At the r2SCAN+U level, NiTa2O6 [P321, trigonal] shows a mean atoms-in-molecules (AIM) charge on Ni of 1.37 e, a mean atoms-in-molecules (AIM) charge on Ta of 3.05 e and a mean atoms-in-molecules (AIM) charge on O of -1.25 e.
According to r2SCAN with HSE06 band edges, the N_O defect in ScVO2(SeO3)2 [P21/c, monoclinic] (4e (0.5, 0.57, 0.97)) has an emission bandwidth at 300 K for electron capture by a center of charge 0 of 0.64 eV.
At the DFT (r2SCAN) level, Li2HfWN4 [Pc, monoclinic] shows a volume per atom of 12.1 Å³ per atom.
At the r2SCAN+rVV10 level, VSbS4 [C2/m, monoclinic] shows an effective mass of holes in the c direction of 0.82 mₑ, an effective mass of holes in the b direction of 2.2 mₑ and a hole effective mass perpendicular to the bc plane of 12 mₑ.
According to DFT (r2SCAN), HfNiIr [P63/mmc, hexagonal] has an Im ε_inter at ħω = 0.5 eV of 45, an Im ε_inter at ħω = 0.75 eV of 30, an Im ε_inter at ħω = 1 eV of 16, an Im ε_inter at ħω = 1.25 eV of 17, an Im ε_inter at ħω = 1.5 eV of 20 and an Im ε_inter at ħω = 2 eV of 20.
At the PET-OMAD-S (machine-learned potential) level, YAu4Li2 [I4/mmm] shows a compression modulus of 91 GPa.
According to DFT (r2SCAN), MgAg4Sb2 [R-3m, rhombohedral] has a resistivity × MFP, worst axis of 34.6 ×10⁻¹⁶ Ω m².
According to HISS, FeAsTe [P21/c, monoclinic] has a frequency of the lowest Γ-point optical mode (negative values denote imaginary frequencies) of 110.4 cm-1.
According to r2SCAN+rVV10, C24H20I2N4O10 [P-1, triclinic] has an effective mass of electrons (15° from the normal to the a–c plane) of 3.2 mₑ, a conduction-band effective mass 19° off the bc-plane normal of 9.3 mₑ and a conduction-band effective mass at 9° from the c axis of 16 mₑ.
According to BEEF-vdW, a sheet of RhPoBr [C2/m] (3 layers) has a cleavage energy E_cl of 0.20 J/m².
According to DFT (r2SCAN), LiGdAu2 [P63/mmc, hexagonal] has a DOS at the Fermi level (SOC included) of 0.50 per eV per atom.
At the DFT (r2SCAN) level, Ru2RhAl3 [Cmmm] shows a calculated density of 8.078 g/cc, a mean nearest-neighbour distance of 2.570 Å, an a-axis lattice constant of 4.216 Å, a unit-cell parameter b of 12.64 Å, a length of lattice vector c of 2.977 Å and a mean Rh-site bond distance (CN = 14) of 2.754 Å.
At the DFT (r2SCAN) level, NiRh2Sn4 [R-3m] shows a N_3d(E_F) of Ni in states/(eV·Ni atom) of 0.50, a N_4d(E_F) of Rh in states/(eV·Rh atom) of 0.46, a N_5s(E_F) of Sn in states/(eV·Sn atom) of 0.063 and a N_5p(E_F) of Sn in states/(eV·Sn atom) of 0.28.
At the r2SCAN+U level, Ni2As2O7 [P1, triclinic] shows a VB1–VB2 splitting in the spin channel of the VBM of 0.01 eV.
According to r2SCAN+rVV10, Cs6Te2Se [Immm, orthorhombic] has an E(VB) − E(VB−1) of 0.00 eV.
At the HISS level, Ta2Mo5Co [Pmmm, orthorhombic] (using the W2Mo5Co cell parameters) shows a calculated band gap E_g of 0.00 eV.
According to HSE06 + spin-orbit coupling, electrons in TaO2 [Pbca] has a maximum power factor divided by relaxation time at 300 K of 3.5 ×10¹⁰ W/(m K² s), a maximum power factor divided by relaxation time at 600 K of 9.8 ×10¹⁰ W/(m K² s) and a maximum power factor divided by relaxation time at 900 K of 18 ×10¹⁰ W/(m K² s).
At the hybrid DFT (HSE06) level, La2Zr2O7 [Fd-3m, cubic] ((111) plane strained biaxially by +2.4%) (remark: doubtful) shows a harmonic average of the effective mass of holes over crystal directions of 0.847 mₑ.
According to DFT (r2SCAN), NiPt2Se4 [Fd-3m, cubic] has an avg. Bader vol. (Ni) of 15.2 Å³, an avg. Bader vol. (Pt) of 17.5 Å³ and an avg. Bader vol. (Se) of 21.8 Å³.
According to hybrid DFT (HSE06), a (001)-oriented surface of BaFe2(PO4)2 [P1, triclinic] (outermost layer a half layer of Ba, subsurface O, P and 3 O, from the bulk band edges) has a surface ionization potential (IP) of 3.83 eV.
According to PET-MAD-S 1.6 (machine-learned potential), CdBe4Te5 [I-4m2, tetragonal] has a frequency of the lowest Γ-point optical mode (negative values denote imaginary frequencies) of 44.66 cm-1, a directionally averaged lattice thermal conductivity κ_L at 300 K of 12.89 W m⁻¹ K⁻¹, a κ_lat ⊥ c at 300 K of 16.25 W m⁻¹ K⁻¹ and a directionally averaged lattice thermal conductivity at 300 K without isotope scattering of 14.18 W m⁻¹ K⁻¹.
At the hybrid DFT (HSE06) level, V on Si's site in amorphous SiO2 (mean over sites) (remark: this method missed its lab check; a learned potential made the glass; HSE06 spreads holes too much in silica) shows a vertical CTL (-1 → 0) vs. VBM of 3.51 eV, a vertical transition level (-1 → 0), depth below the conduction band minimum of 3.99 eV, a vertical CTL (-2 → -1) vs. VBM of 6.24 eV and a vertical transition level (-2 → -1), depth below the conduction band minimum of 1.25 eV.
According to DFT (r2SCAN), Tl2U3O8(IO3)4 [P-1, triclinic] has a Tl 6s electron count per atom (filled states) of 1.9, a centroid of the occupied Tl 6s PDOS (E_VBM = 0) of -2.07 eV, a Tl 6p electron count per atom (filled states) of 0.4, a centroid of the occupied Tl 6p PDOS (E_VBM = 0) of -3.02 eV, a U 6d electron count per atom (filled states) of 1.7 and a centroid of the occupied U 6d PDOS (E_VBM = 0) of -3.53 eV.
According to HISS, AgZn2InSe4 [I-42m, tetragonal] has an electron effective mass of 0.13 mₑ.